Simulation summary

SrThBr₆ in Pmma, Sr self-interstitial, at the allowed chemical potentials that minimize its formation energy | r²SCAN+rVV10 with HSE06 band edges (remark: further charges may be stable) | defect formation energy ΔHD,q (q = +2, EF = EV) -4.91 eV | defect formation energy ΔHD,q (q = +1, EF = EV) -1.87 eV
Y2MgPd4Ga3 in P-4m2 | r2SCAN | dip position in the reflection spectrum 450 nm | reflectivity at the dip 36 %
CaCu₃PdZn₂ in Fmm2, under biaxial strain of -1.6% in the (001) plane | SevenNet-0 (machine-learned potential) | energy relative to the unstrained structure 3.554 meV per atom | average in-plane normal stress (+ tensile, − compressive) -2.366 GPa
La6Zn5Bi in Cmmm | r2SCAN | number of 5d electrons per lanthanum atom in filled states 2.6 | centre of gravity of the occupied La 5d states with respect to the Fermi energy -1.56 eV | number of 4f electrons per lanthanum atom in filled states 0.2 | centre of gravity of the occupied La 4f states with respect to the Fermi energy -1.02 eV | number of 3d electrons per zinc atom in filled states 9.9 | centre of gravity of the occupied Zn 3d states with respect to the Fermi energy -7.09 eV